| crystal | space group | theory | result |
|---|---|---|---|
| CuGaIn | Pmmm | DFT (r2SCAN) | volume 17.9 Å³/atom |
| LiPd2Sb | Fm-3m | DFT (r2SCAN) | density 8.964 g/cm³; mean distance to the nearest neighbour 2.739 Å; lattice constant a 6.325 Å; mean distance from the Li site to its 8 nearest neighbours 2.739 Å |